Formula, Symmetry, System, Theory, Result
Rh2InP, No. 59, -, r2SCAN meta-GGA, elastic stiffness constant C11 222 GPa; elastic stiffness constant C12 107 GPa; elastic stiffness constant C13 140 GPa; elastic stiffness constant C22 326 GPa; elastic stiffness constant C23 82.9 GPa; elastic stiffness constant C33 223 GPa
HgGeSe, No. 31, -, HSE06 + spin-orbit coupling, intrinsic σ/τ along the a axis at room temperature 0.00085 ×10¹⁸ per Ω m s; intrinsic σ/τ along the a axis at 600 K 0.17 ×10¹⁸ per Ω m s; intrinsic σ/τ along the a axis at 900 K 1.2 ×10¹⁸ per Ω m s; intrinsic σ/τ along b at room temperature 0.00076 ×10¹⁸ per Ω m s; intrinsic σ/τ along b at 600 K 0.15 ×10¹⁸ per Ω m s; intrinsic σ/τ along b at 900 K 1.1 ×10¹⁸ per Ω m s
In4Al2NSbAs4, No. 6, +0.5% uniaxial strain along [100], r2SCAN meta-GGA, lowest ω_opt(Γ) (< 0 if imaginary) 36.31 cm⁻¹
ZrWMoO8, P3m1, -, r²SCAN+rVV10, E_hull 58 meV/atom; cohesive energy 6.52 eV atom⁻¹; mass density 4.96 g/cm³; energy of formation including the spin-orbit interaction -2.586 eV atom⁻¹
TaSiSe, No. 129, -, r²SCAN+rVV10, energy of exfoliation 27.0 meV/Å²; per-atom exfoliation energy 52 meV/atom; monolayer density of states at the Fermi level 0.36 per eV per atom; monolayer work function 4.46 eV; layer height h from lowest to highest nucleus 6.48 angstrom
C14H12CuN2O8S2, No. 2, -, r²SCAN+rVV10, avg. Bader vol. (N) 12.9 Å^3; avg. Bader vol. (H) 4.7 Å^3; avg. Bader vol. (Cu) 9.8 Å^3; avg. Bader vol. (C) 10.0 Å^3; avg. Bader vol. (O) 16.6 Å^3; avg. Bader vol. (S) 5.7 Å^3
LSO (Lu2SiO5), -, "lutetium interstitial, in the growth that favours it most", r²SCAN with HSE06 band edges, formation energy (EF = Eg/2) 2.33 eV
thortveitite-type Sc2Ge2O7, -, -, HSE06 hybrid DFT, computed minimum direct band gap 6.40 eV